Task: estimate the r2SCAN result for monoclinic CuInAl4Se8 in C2 (remark: signs depend on the cell's orientation).
Answer: piezoelectric coefficient e14 -0.01 C/m2, piezoelectric coefficient e16 0.12 C/m2, piezoelectric coefficient e21 0.16 C/m2, piezoelectric coefficient e22 -0.04 C/m2, piezoelectric coefficient e23 -0.14 C/m2 and piezoelectric coefficient e25 -0.02 C/m2

Task: estimate the r2SCAN+U+rVV10 result for monoclinic RbCoVCl6 in C2.
Answer: electron effective mass at 2° from the normal to the bc plane 7.0 m0 and electron effective mass along b 10 m0

Q: What does r2SCAN give for tetragonal Y2Ni3Ga4Al in P-4m2?
A: The atomic volume is 16.6 Å^3/atom.

Q: What does r2SCAN give for the (0001) surface of Hf3Zr3GaSb2 in P-62m (ending in Hf3Sb2 over Zr3Ga)?
A: The electron work function is 3.99 eV.

Q: What does HSE06 give for monoclinic BiNi2Te3 in C2/m?
A: The calculated E_g^SOC is 0.00 eV.

Q: What does r2SCAN with spin–orbit coupling give for p-type conduction in monoclinic C10H10LiNO3 in C2 (remark: The holes are so heavy that they may hop rather than move in bands, which the calculation assumes)?
A: The (PF/τ)_max (300 K) is 2.4 ×10¹⁰ W/(m K² s), the (PF/τ)_max (600 K) is 2.7 ×10¹⁰ W/(m K² s) and the (PF/τ)_max (900 K) is 2.4 ×10¹⁰ W/(m K² s).

Task: estimate the r2SCAN result for orthorhombic Sc3Rh2Si3 in Cmcm.
Answer: modulus of rigidity (G) 78.2 GPa, Young modulus 197 GPa, Poisson's ratio 0.26, calculated density 5.29 g cm⁻³, bulk modulus 138 GPa and Ranganathan–Ostoja-Starzewski anisotropy index 0.10

Q: What does r2SCAN+rVV10 give for rhombohedral La2SbS in R-3m?
A: The unscreened Drude plasma energy is 3.56 eV, the lowest unscreened intraband plasma energy over electric-field directions is 3.43 eV, the lowest plasmon energy ħω_pl is 1.26 eV, the optical transparency window width ΔE above the plasmon is 0.00 eV, the fraction of incident sunlight absorbed by an opaque specimen is 63 % and the VLT (10 nm film) is 53 %.

Task: estimate the r2SCAN+rVV10 result for monoclinic ScSnTe3 in P2_1/m.
Answer: Sc 3d PDOS at E_F (states/eV/Sc atom) 0.26, Sn 5s PDOS at E_F (states/eV/Sn atom) 0.54, Sn 5p PDOS at E_F (states/eV/Sn atom) 0.086, Te 5s PDOS at E_F (states/eV/Te atom) 0.010 and Te 5p PDOS at E_F (states/eV/Te atom) 0.59

Q: What does r2SCAN give for full-Heusler LiRhGa2?
A: The elastic stiffness C11 is 141 GPa, the elastic stiffness C12 is 118 GPa and the elastic stiffness C44 is 90.1 GPa.

Q: What does r2SCAN with hybrid band edges give for a film of a-Hf0.7Ta0.3O1.31N0.56 on GaN (remark: a learned potential made the glass)?
A: The hole barrier from GaN into Hf0.7Ta0.3O1.31N0.56 is -0.0220 eV.

Task: estimate the r2SCAN result for Mg4Pt2AgAu in R-3m.
Answer: DOS at E_F with SOC 0.32 per eV per atom

Task: estimate the r2SCAN result for cubic Ca3Pb in Pm-3m.
Answer: σ_abs/V for a small spherical nanoparticle in water at λ = 400–700 nm 17 μm²/μm³ and σ_abs/V for a small spherical nanoparticle in water at λ = 700–1350 nm 3.1 μm²/μm³

Q: What does r2SCAN give for the (110) surface of CaMg3SiN4 in I41/a (ending in N over Ca, Ca and N)?
A: The calculated electronic band gap of the surface is 1.32 eV.

Task: estimate the r2SCAN+rVV10 result for monoclinic C2H7N3S in P2_1/c.
Answer: CBM effective mass 2.90 m0

Task: estimate the r2SCAN result for hexagonal LaIr5 (0001) in P6/mmm (outermost layer a half layer of LaIr2, subsurface 3 Ir).
Answer: electron work function 3.78 eV

Q: What does r2SCAN give for orthorhombic CrPd (111) in Cmcm?
A: The surface energy per unit area is 1.63 J m-2.

Q: What does r2SCAN give for In0.72Zn0.16Sn0.12O1.48 glass (remark: a learned potential made the glass)?
A: The static relative permittivity is 16.638.

Q: What does PBEsol give for trigonal YIn2S3 in P-3m1?
A: The atomic volume is 23.6 Å^3/atom.

Task: estimate the r2SCAN with HSE06 band edges result for V_Se in monoclinic MgZn2Se3 in Cc (site 4a at 0.39 0.08 0.13) (remark: further charges may be stable).
Answer: transition level (+2/0) above E_v 1.59 eV, transition level (+2/0) below E_c 1.19 eV, transition level (0/-2) above E_v 2.67 eV and transition level (0/-2) below E_c 0.12 eV

Q: What does r2SCAN with HSE06 band edges give for In_Hf in orthorhombic CuInHfS4 in Imma (in the growth that favours it most)?
A: The defect formation energy of the 0 charge state for E_F at the valence band edge is 0.86 eV and the defect formation energy of the -1 charge state for E_F at the valence band edge is 0.88 eV.

Task: estimate the HSE06 result for SbAlF6 in R-3 (on the lattice of IrAlF6).
Answer: lowest optical-branch frequency at the BZ center (negative for an imaginary mode) 115.9 cm⁻¹

Task: estimate the r2SCAN+rVV10 result for monoclinic Ba5SrS6 in C2/m.
Answer: electron density-of-states effective mass 1.1 m0, N_C (300 K) 2.8e+19 cm⁻³, ΔE to next CB 0.56 eV, hole eff. mass 0.90 m0, hole DOS effective mass 2.7 m0 and valence band effective density of states N_v at 300 K 1.1e+20 cm⁻³

Task: estimate the a dielectric-dependent hybrid with spin–orbit coupling result for AgNbO3/KTa0.25Nb0.75O3 on AgNbO3(001) (remark: this method failed a lab check: barrier for electrons).
Answer: electron barrier from AgNbO3 into KTa0.25Nb0.75O3 0.00323 eV

Q: What does r2SCAN give for SrAgAu2Al in I-4m2?
A: The real part of the dielectric constant at a wavelength of 633 nm is -17 and the imaginary part of the dielectric function at 633 nm is 14.

Task: estimate the r2SCAN result for tetragonal La2MgNi4Sb3 in P-4m2.
Answer: lanthanum 5d occupation number per atom 2.4, mean energy of the filled lanthanum 5d states measured from the Fermi level -2.46 eV, lanthanum 4f occupation number per atom 0.2, mean energy of the filled lanthanum 4f states measured from the Fermi level -1.74 eV, nickel 3d occupation number per atom 9.0 and mean energy of the filled nickel 3d states measured from the Fermi level -1.72 eV

Q: What does r2SCAN give for monoclinic Ba8Pd2Pt3 in C2/m?
A: The plasma frequency is 1.65 eV, the root-mean-square Fermi velocity is 3.22 ×10⁵ m/s, the ρλ is 62.2 ×10⁻¹⁶ Ω m², the smallest intraband plasma frequency is 1.50 eV, the largest principal plasma frequency is 1.89 eV and the resistivity scaling figure of merit ρλ for the best axis is 45.5 ×10⁻¹⁶ Ω m².

Task: estimate the r2SCAN+U shifted to the HSE06 gap result for AcFePoO6 in P-31c.
Answer: long-wavelength refractive index 2.05, electronic part of the relative permittivity (ε_el) 4.20, index of refraction at 589 nm 2.13, Δn(λ → ∞) 0.082, double refraction for 589 nm light 0.105 and direct optical absorption onset E_onset at 1 μm⁻¹ 2.90 eV

Q: What does PBEsol+D3(BJ)+SOC give for trigonal NaLaTe2 in P-3m1?
A: The hole effective mass (harmonic mean over directions) is 0.407 m0.

Q: What does r2SCAN give for Ca6GaN5 in P63/mcm?
A: The gallium 4s occupation number per atom is 0.9, the Ga 4s-band center vs. VBM (occupied states) is -7.74 eV, the gallium 4p occupation number per atom is 1.3, the Ga 4p-band center vs. VBM (occupied states) is -2.75 eV, the nitrogen 2p occupation number per atom is 4.7 and the N 2p-band center vs. VBM (occupied states) is -0.98 eV.

Q: What does r2SCAN give for orthorhombic BaAg2SiS4 in I222?
A: The atomic volume is 23.2 Å^3/atom.

Q: What does r2SCAN+rVV10 give for Tl2Sc2ZrSe6 in C2/m?
A: The energy above the convex hull is 1 meV atom⁻¹, the E_coh is 4.70 eV atom⁻¹, the calculated density is 5.87 g cm⁻³ and the formation enthalpy with spin-orbit coupling is -1.458 eV atom⁻¹.